Calculated properties

Task: estimate the r2SCAN meta-GGA result for α-MgSO₄ (temperature: 600 K).
Answer: lattice heat conductivity 4.5 W/m·K, kL (no isotope scattering) 4.5 W/m·K, lattice thermal conductivity including grain-boundary scattering (100 nm grains) 3.9 W/m·K, lattice contribution to the thermal diffusivity 1.4 mm²/s, isochoric volumetric heat capacity 3.19 MJ/(m³ K) and mode-heat-capacity-weighted average anharmonic linewidth as a percentage of frequency 3.3

Q: What does r2SCAN+rVV10 give for AlPSe₃S (P1) (temperature: 600 K)?
A: The κL,a is 1.9 W/m·K, the lattice thermal conductivity κl in the b direction is 1.9 W/m·K and the c-axis phonon thermal conductivity kph is 2.2 W/m·K.

In experiments on SiO2 (amorphous, vitreous silica), the thermal conductivity is 1.4 W/(m K) (298 K).
Q: What does r2SCAN meta-GGA give for coesite (SiO2) (C2/c) (at 300 K)?
A: The lattice heat conductivity is 8.7 W/m·K, the kL (no isotope scattering) is 8.7 W/m·K, the lattice thermal conductivity including grain-boundary scattering (100 nm grains) is 5.9 W/m·K, the lattice contribution to the thermal diffusivity is 4.1 mm²/s, the isochoric volumetric heat capacity is 2.14 MJ/(m³ K) and the mode-heat-capacity-weighted average anharmonic linewidth as a percentage of frequency is 1.2.

Q: What does r2SCAN+rVV10 give for ordered SrSe₀.₇₅S₀.₂₅ (R-3m) (temperature: 600 K)?
A: The lattice heat conductivity is 4.1 W/m·K, the kL (no isotope scattering) is 4.1 W/m·K, the lattice thermal conductivity including grain-boundary scattering (100 nm grains) is 3.2 W/m·K, the lattice contribution to the thermal diffusivity is 2.9 mm²/s, the isochoric volumetric heat capacity is 1.39 MJ/(m³ K) and the mode-heat-capacity-weighted average anharmonic linewidth as a percentage of frequency is 2.2.

Task: estimate the r2SCAN+rVV10 result for the magnesium cadmium tin phosphide MgCdSn₂P₄ (I-4) (temperature: 300 K).
Answer: lattice heat conductivity 15 W/m·K, kL (no isotope scattering) 15 W/m·K, lattice thermal conductivity including grain-boundary scattering (100 nm grains) 4.8 W/m·K, lattice contribution to the thermal diffusivity 9.8 mm²/s, isochoric volumetric heat capacity 1.48 MJ/(m³ K) and mode-heat-capacity-weighted average anharmonic linewidth as a percentage of frequency 0.59

Task: estimate the r2SCAN+rVV10 result for BaSeF (C2/m) (at 300 K).
Answer: lattice heat conductivity 2.6 W/m·K, kL (no isotope scattering) 2.7 W/m·K, lattice thermal conductivity including grain-boundary scattering (100 nm grains) 2.0 W/m·K, lattice contribution to the thermal diffusivity 1.6 mm²/s, isochoric volumetric heat capacity 1.63 MJ/(m³ K) and mode-heat-capacity-weighted average anharmonic linewidth as a percentage of frequency 2.2

Task: estimate the r2SCAN+rVV10 result for the rubidium magnesium telluride Rb₂MgTe₂ (Ibam) (temperature: 300 K).
Answer: κL,a 0.66 W/m·K, lattice thermal conductivity κl in the b direction 0.54 W/m·K and c-axis phonon thermal conductivity kph 1.2 W/m·K

Q: What does r2SCAN meta-GGA give for Zn₂P₂S₇ (C2) (temperature: 600 K)?
A: The κL,a is 2.7 W/m·K, the lattice thermal conductivity κl in the b direction is 1.8 W/m·K and the c-axis phonon thermal conductivity kph is 2.3 W/m·K.

Q: What does r2SCAN+U give for ZnCoFe4O8 (F-43m) (at 600 K)?
A: The lattice heat conductivity is 9.4 W/m·K, the kL (no isotope scattering) is 9.4 W/m·K, the lattice thermal conductivity including grain-boundary scattering (100 nm grains) is 5.4 W/m·K, the lattice contribution to the thermal diffusivity is 2.6 mm²/s, the isochoric volumetric heat capacity is 3.58 MJ/(m³ K) and the mode-heat-capacity-weighted average anharmonic linewidth as a percentage of frequency is 4.0.

Task: estimate the r2SCAN+rVV10 result for BaCa2Sb2 (P-3m1) (at 600 K).
Answer: κL,a 1.5 W/m·K, lattice thermal conductivity κl in the b direction 1.5 W/m·K and c-axis phonon thermal conductivity kph 1.7 W/m·K

Q: What does r2SCAN+rVV10 give for the yttrium aluminum telluride YAlTe₂ (Pm) (temperature: 600 K)?
A: The lattice heat conductivity is 1.9 W/m·K, the kL (no isotope scattering) is 1.9 W/m·K, the lattice thermal conductivity including grain-boundary scattering (100 nm grains) is 1.6 W/m·K, the lattice contribution to the thermal diffusivity is 1.2 mm²/s, the isochoric volumetric heat capacity is 1.55 MJ/(m³ K) and the mode-heat-capacity-weighted average anharmonic linewidth as a percentage of frequency is 4.2.

Task: estimate the r2SCAN meta-GGA result for Ag₃(AsO₄)₂ (P2₁/c) (temperature: 300 K).
Answer: lattice heat conductivity 1.6 W/m·K, kL (no isotope scattering) 1.6 W/m·K, lattice thermal conductivity including grain-boundary scattering (100 nm grains) 1.3 W/m·K, lattice contribution to the thermal diffusivity 0.68 mm²/s, isochoric volumetric heat capacity 2.37 MJ/(m³ K) and mode-heat-capacity-weighted average anharmonic linewidth as a percentage of frequency 4.1